First-principles data

With PBEsol+DMFT, we obtain for Hf₂NbSe₃Te₃ [P3m1, no. 156] a largest paramagnetic-state d-shell local moment at long times of 0.303 μ_B, a largest instantaneous d-shell moment m_inst of 1.767 μ_B and a quasiparticle mass enhancement factor m*/mb of 1.151.

Calculations on Ca₃Y₅Se₈ [R-3m, no. 166] with DFT-r2SCAN yield a ρλ figure of merit along the worst transport axis of 22.8 ×10⁻¹⁶ Ω m².

With r²SCAN, against HSE06's band edges, we obtain for Znᵢ in ScAl₃N₄ [Cm, no. 8] a donor level below the CBM of 1.38 eV, an acceptor level above the VBM of 4.74 eV and a deepest defect level measured from the nearest band edge of 1.46 eV.

Calculations on Sc3CNS [P-3m1] with DFT-HSE06 yield a max abs(m) in C atomic spheres of 0.14 μ_B.

With r²SCAN+rVV10, we obtain for Ho₂Mg (101) [I4/mmm, no. 139] an E_surf of 1.20 J/m2.

With DFT-HSE06, we obtain for SnB2S4 [Cccm] a high-frequency relative permittivity of 7.32, a refractive index of 2.71, an optical anisotropy Δn of 0.186, a sub-gap reflectivity R of 0.212 and an electronic polarisability of 21.2 Å³ per formula unit.

With DFT-r2SCAN, we obtain for Y₆PtSe₃S₂ [C2/m, no. 12] an occupied S 3p band center relative to the Fermi level of -5.45 eV.

With DFT-r2SCAN, we obtain for NaAg3Sc4S8 [R3m] an electron-phonon coupling strength calculated with r2SCAN at a hole concentration of 0.05 per atom of 0.63, a logarithmic average frequency of the Eliashberg function α²F(ω) from r2SCAN with 0.05 doped holes per atom of 5.3 meV, a superconducting Tc from an anisotropic r2SCAN calculation at a hole concentration of 0.05 per atom of 1.4 K and a superconducting Tc at 0.05 holes/atom (r2SCAN) of 1.3 K.

Calculations on Na₃Cr₃TiSe₈ [R-3m, no. 166] with DFT-r2SCAN yield an energy above the ground-state hull of 10 meV atom⁻¹, an atomization energy per atom of 3.71 eV/atom and a crystal density of 4.57 g/cm3.

With DFT-r2SCAN, we obtain for ScCoSb [F-43m] an average spin moment ms per Co site including the moments it induces of 0.86 μ_B.

With r²SCAN+rVV10, we obtain for C₁₅H₁₇N₅O₂ [P-1, no. 2] an effective electron mass in the a direction of 3.9 m_0.

Calculations on Ag2I2Cl5 [C2/m] with r²SCAN+rVV10 yield a luminous transmittance of a 10 nm thick film of 67 %, a hyperbolic window width of 1.04 eV and an average interband ε₂ between 800 and 2500 nm of 1.3.

With DFT-r2SCAN, we obtain for Rb₂Te (0001) [P6₃/mmc, no. 194] (remark: may be polar) an E_surf of 0.37 J/m2.

With DFT-r2SCAN, we obtain for YPt₂Ga₂ [P4/nmm, no. 129] a C11 of 155 GPa, a C12 of 144 GPa, a C13 of 126 GPa, a C33 of 193 GPa, a C44 of 48.8 GPa and a C66 of 51.9 GPa.

With DFT-r2SCAN, we obtain for neutral Va_Nb in Hf₂Ta₂NbC₅ [I4/mmm, no. 139] (50-atom cell) a density of states within about 0.4 eV of the Fermi energy of 0.217 states/eV per atom.

With DFT-HSE06, we obtain for MgSiS₃ [C2/c, no. 15] a computed band gap of 3.13 eV.